Cd2ZnSe3 [Imm2] was studied in r2SCAN and r2SCAN+rVV10 (remark: signs depend on the cell's orientation), where its ionic contribution to the Pockels coefficient r42 equals 0.54 pm/V, its ionic contribution to the Pockels coefficient r23 equals 0.49 pm/V, its ionic contribution to the Pockels coefficient r51 equals -0.73 pm/V, its ionic contribution to the Pockels coefficient r13 equals -0.45 pm/V and its ionic contribution to the Pockels coefficient r33 equals 0.06 pm/V.
The (211) surface of CdSb2 [I4_122] (terminated by a half layer of Cd over Sb) was studied in r2SCAN+rVV10, where its mean specific surface energy equals 0.60 J m⁻² and its mean direction-averaged surface stress (tensile positive) equals 0.5 N/m.